Crystal  Space group  Case  Method  Remark  Result
monoclinic HgFeCl14  C2  -  r2SCAN+rVV10  -  TN 1.8 K; magnetic ordering temperature in the mean-field approximation 4.6 K; ΘCW -3.7 K; spin wave (SW) bandwidth WSW 0.65 meV; maximum spin wave speed c_max 0.61 km/s; lowest spin-wave speed c_min 0.13 km/s
monoclinic VMoB3  C2/m  -  HSE06  -  electronic density of states near the Fermi level (within about 0.4 eV) 0.288 states/eV per atom
triclinic CuSe6Cl2  P-1  -  r2SCAN+rVV10  -  energy above hull (E_hull) 29 meV per atom; cohesive energy 2.79 eV atom⁻¹; mass per unit volume 4.50 g/cm^3
tetragonal SrPt2SnGe  P4/nmm  -  PET-OMAD-S (machine-learned potential)  without LO-TO splitting  maximum zone-center phonon frequency (no LO-TO splitting) 222 1/cm
Y7Au2Te2  Imm2  -  r²SCAN  -  net magnetization 0.15 μB/atom
tetragonal rubidium tetrafluoroaurate  I4/mcm  p-type conduction  r2SCAN + spin-orbit coupling  The holes are so heavy that they may hop rather than move in bands, which the calculation assumes  Seebeck coefficient α for a doping density of 1e+18/cm³ at 900 K 840 uV/K; Seebeck coefficient α for a doping density of 1e+19/cm³ at 900 K 641 uV/K; Seebeck coefficient α for a doping density of 1e+20/cm³ at 900 K 442 uV/K; Seebeck coefficient α for a doping density of 1e+21/cm³ at 900 K 240 uV/K
C14 WBe2  P63/mmc  -  r²SCAN  -  rms group velocity of electrons at the Fermi energy 3.54 10⁵ m/s
Z phase (NbCrN)  -  -  MACE-MPA-0 (machine-learned potential)  without LO-TO splitting  maximum zone-center phonon frequency (no LO-TO splitting) 525 1/cm